Computed values

- tetragonal Al4 As2 P1 Sb1 (I-4, tetragonal): DFT (PBEsol) transverse speed of sound in a polycrystal 3.229 km/s, elastic Debye temperature 372.5 K
- tetragonal Al5 Ca2 Ga2 (P4/mmm, tetragonal), Ga_Al^0 (10-fold site), 36-atom simulation cell: rev-vdW-DF2 density of states within about 0.4 eV of the Fermi level 0.336 states/eV per atom
- tetragonal Ga4 Mn2 Ti1 (I4/mmm, tetragonal): DFT (r2SCAN) permittivity at 633 nm (ε1) 7.3, permittivity at 633 nm (ε2) 19
- trigonal Al1 B4 Ga3 N8 (P3m1, trigonal), Si_B (site 2 of 4), doped with 25% silicon: vdW-DF-cx (remark: doubtful) net spin moment of the cell 0.211 μB, largest spin moment on one atom 0.023 μB
- C18H10FeN6Pd (Pnnm): r²SCAN+rVV10 electron mass within layers 4.2 m_e, electron density of states mass 3.3 m_e, effective density of conduction states at 300 K 1.5e+20 per cm³, distance to the next conduction band 0.00 eV, hole mass 4.0 m_e, hole mass within layers 2.7 m_e
- tetragonal Al3 Cu1 Sr1 (I4mm, tetragonal): DFT (r2SCAN) states at the Fermi level per eV per atom of its element (Sr 4d) 0.41, states at the Fermi level per eV per atom of its element (Cu 3d) 0.079, states at the Fermi level per eV per atom of its element (Al 3p) 0.32
- MnCo (R-3m): DFT (r2SCAN) states at the Fermi level per eV per atom of its element (Mn 3d) 0.51, states at the Fermi level per eV per atom of its element (Co 3d) 0.74
- monoclinic Ba1 Br5 La1 (C2/c, monoclinic): r²SCAN+rVV10 quadrupole coupling size (La) 35.1 MHz, highest NQR line (La) 7.35 MHz